DFT results

formula	space group	theory	result
BaAg3Sb2	#12	r2SCAN+rVV10	unit cell volume (24 atoms) 613.2 Å³
half-Heusler NbIrGe	-	r2SCAN+rVV10	unit cell volume (Z = 4) 213.0 Å³; volume per atom 17.75 Å³
zinc blende LiI	-	PET-OMAD-S (machine-learned potential)	unit cell volume 253.3 Å³; number of atoms in the cell 8; volume per atom 31.66 Å³
VIn17Al18P36	#6	r2SCANh	unit cell volume (Z = 1) 1636 Å³
Cd2ZrTiO4S2	I4mm	LDA	unit cell volume 308.9 Å³; number of formula units Z 2
Sc2V3O8	P-1	r2SCAN+U	unit cell volume 142.0 Å³; number of formula units Z 1; volume per atom 10.92 Å³
Ti4MoIr3	#69	MACE-MPA-0 (machine-learned potential)	unit cell volume (32 atoms) 480.6 Å³
InAl2P2As	#156	PBEsol	unit cell volume 136.9 Å³; number of formula units Z 1
Na2PdH4	#139	r2SCAN+rVV10	unit cell volume 177.1 Å³; number of atoms in the cell 14
Zr3Al	#223	PBEsol	unit cell volume (8 atoms) 164.6 Å³
Bi4TeS5	P21/m	r2SCAN+rVV10	unit cell volume 549.2 Å³; number of formula units Z 2
TlNbO3	#160	r2SCAN	unit cell volume (hexagonal axes) 207.9 Å³; number of formula units Z 3